Calculated properties

crystal  symmetry  case  method  remark  result
Mg2 Nb1 Pd3  P4/mmm  +2% (100) biaxial strain  r2SCAN+rVV10  -  electronic DOS in a window of about ±0.2 eV centered on the Fermi energy 0.419 states/eV per atom
barium nonahydridorhenate  Cmcm  -  DFT (r2SCAN)  -  highest lattice vibrational frequency 2138 cm⁻¹; highest Γ-point LO phonon wavenumber 2137 cm⁻¹; mean phonon frequency 966 cm⁻¹; Debye temp. (from avg. phonon frequency) 1854 K; largest phonon band gap 786 cm⁻¹; zero-point vibrational energy 179.7 meV per atom
Ti(11-20) contact to WSe2 monolayer  -  -  r2SCAN+rVV10 with HSE06 band edges  the sheet didn't stay whole; this method failed a lab check: a barrier's change between two contacts, against spectra  barrier height Φ_Bn 0.669 eV; barrier height Φ_Bp 1.08 eV
F4 La2 S2 Sr1  I4/mmm  -  HISS+SOC  -  V/N 18.0 Å³/atom
Ba2 Ga3 Sn1(011) surface  Fmmm  -  DFT (r2SCAN)  -  workfunction 2.71 eV
Ag1 Ga1 Zn2  Imm2  -  DFT (r2SCAN)  -  free-carrier plasma energy without interband screening 8.01 eV; smallest principal Drude plasma energy ħω_p 7.54 eV; lowest bulk plasmon energy 11.82 eV; negative of the ratio of the real to the imaginary part of the permittivity at 633 nm 1.2; solar absorptance of an opaque sample 19 %; visible light transmission (VLT) through a 10 nm film 14 %
Ba4RhSbO8  Cmmm  -  DFT (r2SCAN)  -  1D u_rms(Ba) at 298 K 0.079 angstrom; 1D u_rms(Rh) at 298 K 0.056 angstrom; 1D u_rms(Sb) at 298 K 0.056 angstrom; 1D u_rms(O) at 298 K 0.094 angstrom
Be1 Cd1 Se2  Pna21  F replacing Se, Wyckoff position 4a (0.11, 0.15, 0.6)  hybrid DFT (HSE06)  -  (1+/1-) charge transition level above the VBM 1.92 eV; (1+/1-) charge transition level below the CBM 0.89 eV
Mg3HgSe4  P-43m  (110) surface  r2SCAN+rVV10  -  surface energy σ 0.55 J/m2
Ca1 Sn1 Sr1  Pnma  -  hybrid DFT (HSE06)  -  magnetization M 0.00 μ_B/atom
anatase (titanium dioxide)  -  Al replacing Ti paired with N replacing O  DFT (r2SCAN)  the host may rearrange around Al_Ti–N_O(0)  metastable (1+/0) charge transition level above the VBM 2.27 eV; metastable (0/1-) charge transition level above the VBM 1.15 eV
Rb2PbCuF6  I4/m  -  DFT (r2SCAN)  -  E_form -2.51 eV per atom
In3 Mn1 Na3 O8  R-3m  -  r2SCAN+U shifted to the HSE06 gap  -  refractive index perpendicular to the c axis at 589 nm 2.05; refractive index along the c axis at 589 nm 1.88
ordered Hf0.5Zr0.5RhSb  R3m  -  DFT (r2SCAN)  -  calculated direct band gap 1.73 eV; bandgap calculated with spin–orbit coupling (SOC) 1.23 eV
Cs3 Hf1 Pu2 Te6  C2/m  -  r2SCAN+rVV10  -  Te 5s PDOS per atom integrated over occupied states 1.7; centre of gravity of the occupied Te 5s states with respect to the Fermi energy -11.64 eV; Te 5p PDOS per atom integrated over occupied states 4.7; centre of gravity of the occupied Te 5p states with respect to the Fermi energy -3.11 eV
Fe10 V2 Y1  Immm  -  DFT (r2SCAN)  -  resistivity × MFP, worst axis 25.6 ×10⁻¹⁶ Ω m²; transport spin polarisation 52 %
Cu1 Hf1 Sn1  P63mc  +2% axial strain in the [1-100] direction  DFT (r2SCAN)  -  V/N 18.5 Å³/atom
Ba3 Bi2 O9 Te1  P-3c1  -  r2SCAN+SOC  -  n_i at 900 K 2.9e+15 cm^-3
C11H9CuN2O6P  P-1  -  r2SCAN+rVV10  -  B/G 2.88; compressional wave velocity 3.58 km s⁻¹; transverse speed of sound 1.74 km s⁻¹; Debye velocity 1.96 km s⁻¹; T_Debye 274 K; κ_L,min 0.87 W m⁻¹ K⁻¹
Al1 Sb4 Sn1 Zr10  I422  Mössbauer signal from 121Sb nuclei  DFT (r2SCAN)  -  Sb Mössbauer shift δ (w.r.t. InSb) 2.23 mm/s; Sb Mössbauer quadrupole coupling constant e²qQ -5.38 mm/s; V_zz at the Sb nucleus 12.3 ×10²¹ V/m²; antimony electric field gradient (EFG) asymmetry parameter 0.82
ScNi4Au  F-43m  -  DFT (r2SCAN)  -  pressure shift rate of the highest-frequency vibrational mode 4.5 cm-1/GPa; mode gamma of the highest-energy phonon 2.24; lowest mode gamma of vibrations at 50 cm-1 or higher 1.2; volumetric elastic modulus 176 GPa
Nb3Sn0.5Rh0.5  Pm-3n  random solid solution  DFT (r2SCAN)  -  mixing enthalpy 17.7 meV per atom; regular solution parameter Ω 0.282 eV per shared site; net spin magnetic moment per atom 0.00 μ_B/atom; crystallographic density D_x 9.07 g cm⁻³; unit-cell volume increase over the Vegard value -0.1 %
Mn3 Si5 Tm2  P4/mnc  -  DFT (r2SCAN)  -  Tm-5d N(E_F) per eV per Tm atom 0.39; Mn-3d N(E_F) per eV per Mn atom 0.77; Si-3p N(E_F) per eV per Si atom 0.15
Ca3In2Si3O12  Ia-3d  Mg on In's site  r2SCAN with HSE06 band edges  further charges may be stable  (0/1-) charge transition level above the VBM 1.52 eV; (0/1-) charge transition level below the CBM 4.14 eV
α-nickel molybdate(11-1) surface  -  outermost layer 3 O, subsurface Mo  r2SCAN+U  -  magnetic moment within the atomic spheres of the uppermost Ni atoms 1.64 μ_B
C11H11N3O4  P-1  -  r2SCAN+rVV10 shifted to the HSE06 gap  -  direct absorption onset at α = 1 μm⁻¹ 2.95 eV; calculated blueshift of the absorption onset from the bandgap 0.03 eV; α_dir(589 nm) 0.00 per μm; limiting efficiency of a 0.5-micrometre-thick solar cell based on the direct absorption spectrum 4.3 %
hexagonal dysprosium hydroxide  P63/m  -  r2SCAN shifted to the HSE06 gap  -  static index of refraction (electronic only) 1.74; ion-clamped dielectric constant 3.02; refractive index n (λ = 589 nm) 1.75; zero-frequency electronic birefringence Δn(0) 0.020; birefringence Δn at 589 nm 0.023; Abbe value 61
Ge1 Nb1 Pt2  Pmma  -  DFT (r2SCAN)  -  magnitude of C_Q(Ge) 45.3 MHz; max. NQR freq. (Ge) 7.51 MHz
tantalum phosphide  I41md  -2% axial strain in the [001] direction  DFT (r2SCAN)  -  V/N 15.6 Å³/atom
Bi2Po2S  R-3m  -  r2SCAN+rVV10  -  V_zz at the Bi nucleus -0.92 ×10²¹ V/m²; bismuth electric field gradient (EFG) asymmetry parameter 0.00; magnitude of C_Q(Bi) 9.38 MHz; max. NQR freq. (Bi) 1.56 MHz; V_zz at the Po nucleus 8.17 ×10²¹ V/m²; polonium electric field gradient (EFG) asymmetry parameter 0.00
Nb3Ti2Se7Te3  P3m1  -  hybrid DFT (HSE06)  -  calculated band gap E_g 0.00 eV
Ce2SiO4Te  Pbcm  -  r2SCAN+U  without LO-TO splitting  highest phonon wavenumber at q = 0 (without LO–TO splitting) 932 cm⁻¹